Calculated properties

When NiAs-type PtSn [P63/mmc] is calculated with r²SCAN, the conventional cell volume (Z = 2) is 81.16 Å³ and the volume per atom is 20.29 Å³.
When InAlPSb [Pmm2] is calculated with r²SCAN, the unit cell volume is 217.2 Å³ and the number of formula units Z is 2.
We ran r²SCAN on BaPtGe2As [I4mm] and found that its unit cell volume is 218.6 Å³ and its number of atoms in the cell is 10.
We ran HSEsol on CsNa2As [R-3m] and found that its unit-cell volume (hexagonal axes, 12 atoms) is 396.9 Å³.
When monoclinic Li2Bi2SeS [Pm, No. 6] is calculated with PBEsol, the cell volume V (6 atoms) is 150.3 Å³.
When tetragonal Cs2GeI2Br4 [I4/mmm, No. 139] is calculated with HSEsol, the unit-cell volume (54 atoms) is 1979 Å³.
When monoclinic Sr2LuSbO6 [C2/m, No. 12] is calculated with r²SCAN, the cell volume (Z = 2) is 275.0 Å³ and the volume per atom is 13.75 Å³.
When cubic Cu3N [Pm-3m, No. 221] is calculated with rev-vdW-DF2, the unit cell volume (4 atoms) is 55.24 Å³.